Computed values

Zn6Ga8Al (P-31m)
functional: r2SCAN
interband part of Im ε(ω) at a photon energy of 0.5 eV: 131
interband part of Im ε(ω) at a photon energy of 0.75 eV: 70
interband part of Im ε(ω) at a photon energy of 1 eV: 62
interband part of Im ε(ω) at a photon energy of 1.25 eV: 43
interband part of Im ε(ω) at a photon energy of 1.5 eV: 33
interband part of Im ε(ω) at a photon energy of 2 eV: 25

Ca2AgIn (Pmma)
functional: r2SCAN
interband part of Im ε(ω) at a photon energy of 0.5 eV: 42
interband part of Im ε(ω) at a photon energy of 0.75 eV: 21
interband part of Im ε(ω) at a photon energy of 1 eV: 23
interband part of Im ε(ω) at a photon energy of 1.25 eV: 15
interband part of Im ε(ω) at a photon energy of 1.5 eV: 9.8
interband part of Im ε(ω) at a photon energy of 2 eV: 7.2